First-principles data

r²SCAN+rVV10 with HSE06 band edges gives Ge vacancy in MgCdGe2As4 in I-4 (site 2d at 0 0.5 0.75, in the growth that favours it most) (remark: further charges may be stable) a formation energy (charge -4, Fermi level at VBM) of 6.58 eV.
r²SCAN with HSE06 band edges predicts that the Vac_O defect in UMgSr2O6 in P21/c (at (0.18, 0.21, 0.46), Wyckoff 4e, for the growth condition that minimizes the defect's E_f) (remark: further charges may be stable) has a formation energy (charge +2, Fermi level at VBM) of -2.94 eV.